Computed values

Q: What does PET-OMat-S (machine-learned potential) give for MgZnSe2 in R3m?
A: The elastic stiffness c44 is 17.12 GPa, the Poisson's ratio from the Hill-averaged bulk and shear moduli is 0.318, the longitudinal sound speed in the polycrystalline material is 4.338 km s⁻¹, the shear sound speed (polycrystalline) is 2.243 km s⁻¹ and the elastic Debye temperature θD is 254.7 K.

Q: What does r²SCAN give for TaMoW2Co8 intermetallic in P3m1?
A: The elastic stiffness c44 is 114.2 GPa, the Poisson's ratio from the Hill-averaged bulk and shear moduli is 0.292, the longitudinal sound speed in the polycrystalline material is 6.138 km s⁻¹, the shear sound speed (polycrystalline) is 3.329 km s⁻¹ and the elastic Debye temperature θD is 485.0 K.